{"compound": "AuIn", "space_group": "Pnma, no. 62", "method": "MACE-MPA-0 (machine-learned potential)", "volume of the unit cell [Å³]": 177.2, "number of atoms in the cell": 8}
{"compound": "CrSn₄Se₈", "space_group": "R3̄m, no. 166", "method": "r²SCAN+rVV10", "volume of the unit cell (hexagonal axes) [Å³]": 980.8, "number of atoms in the cell": 39, "volume per atom [Å³]": 25.15}
{"compound": "Ni₄MnO₅", "space_group": "I4/mmm, no. 139", "method": "r²SCAN+U", "volume of the unit cell (Z = 2) [Å³]": 190.2}
{"compound": "A15 Nb3Ge", "space_group": "Pm-3n", "method": "DFT-HSE06", "volume of the unit cell [Å³]": 135.0, "number of formula units Z": 2, "volume per atom [Å³]": 16.87}
{"compound": "Ti₂Ta₂Si₃Ge", "space_group": "Pm, no. 6", "method": "DFT-PBE", "volume of the unit cell [Å³]": 127.3, "number of formula units Z": 1, "volume per atom [Å³]": 15.91}
{"compound": "MgAlLuO₄", "space_group": "I4mm, no. 107", "method": "SevenNet-l3i5 (machine-learned potential)", "volume of the unit cell (14 atoms) [Å³]": 156.2}
{"compound": "Ba₄NiBiO₈", "space_group": "Cmmm, no. 65", "method": "MACE-MPA-0 (machine-learned potential)", "volume of the unit cell [Å³]": 476.1, "number of atoms in the cell": 28}
{"compound": "Na₃Ca₂PaSe₆", "space_group": "C2/m, no. 12", "method": "r²SCAN+rVV10", "volume of the unit cell [Å³]": 615.6, "number of formula units Z": 2}
{"compound": "V₃IrC", "space_group": "Pm3̄m, no. 221", "method": "DFT-r2SCAN", "volume of the unit cell [Å³]": 60.90, "number of formula units Z": 1, "volume per atom [Å³]": 12.18}
{"compound": "In₃AlGa₂As₃Sb₃", "space_group": "P31m, no. 157", "method": "LAK", "volume of the unit cell [Å³]": 364.2, "number of atoms in the cell": 12}
{"compound": "AgBr", "space_group": "R3̄m, no. 166", "method": "vdW-DF-cx", "volume of the unit cell (hexagonal axes, Z = 6) [Å³]": 317.9}
{"compound": "Sr₂ZrCl₈", "space_group": "P2₁/c, no. 14", "method": "r²SCAN+rVV10", "volume of the unit cell [Å³]": 595.8, "number of formula units Z": 2}
{"compound": "CaMgSiO₄ olivine", "method": "r²SCAN+rVV10", "volume of the unit cell (Z = 4) [Å³]": 336.8}
{"compound": "cubic perovskite CsSrF₃", "method": "DFT-PBE", "volume of the unit cell [Å³]": 112.6, "number of formula units Z": 1}
{"compound": "WCrReP", "space_group": "I-42m", "method": "DFT-r2SCAN", "volume of the unit cell (Z = 8) [Å³]": 434.2, "volume per atom [Å³]": 13.57}
{"compound": "Cs₂K₂OCl₂", "space_group": "I4/mmm, no. 139", "method": "DFT-HSE06", "volume of the unit cell [Å³]": 475.8, "number of atoms in the cell": 14, "volume per atom [Å³]": 33.98}